DFT results

Crystal, Symmetry, System, Theory, Remark, Result
Zr6Sb2N, No. 12, -, DFT (r2SCAN), -, reflectance (450 nm) 48 %; reflectance (550 nm) 52 %; reflectance (633 nm) 54 %; reflectance (650 nm) 54 %
GaAl3N4, No. 6, electrons as charge carriers, HSE06 with spin–orbit coupling, -, Seebeck coefficient at 900 K (doping 1e+18 per cm³) -477 μV/K; Seebeck coefficient at 900 K (doping 1e+19 per cm³) -283 μV/K; Seebeck coefficient at 900 K (doping 1e+20 per cm³) -114 μV/K
AlB2-type YB2, P6/mmm, -, hybrid DFT (HSE06), -, density of states within about 0.4 eV of the Fermi level 0.239 states/eV per atom
Cs2ZrF6 (caesium hexafluorozirconate), No. 164, Zr-site Al (Al_Zr), DD-RSH-CAM, further charges may be stable, transition level above valence band (+1/0) 2.16 eV; transition level below conduction band (+1/0) 11.14 eV; transition level above valence band (0/-1) 5.08 eV; transition level below conduction band (0/-1) 8.22 eV
Na4InSbO6, No. 5, -, r2SCAN shifted to the HSE06 gap, -, refractive index at long wavelengths 1.76; electronic permittivity 3.11; refractive index at 589 nm 1.79; birefringence at long wavelengths 0.042; birefringence at 589 nm 0.045; Abbe number 35
Fe4O(PO4)2, No. 14, -, r2SCAN+U, -, electron mass (at 18° from the normal to the ab plane) 0.76 m_e; electron mass (along b) 0.87 m_e; electron mass (at 18° from a) 0.92 m_e
Ti5Mo, No. 65, -, PET-MAD-S 1.6 (machine-learned potential), -, energy of formation -0.06 eV per atom
BiCoSbO6, No. 102, -, r2SCAN+U, -, log moment slope with log volume 0.04; hydrostatic bulk modulus 170 GPa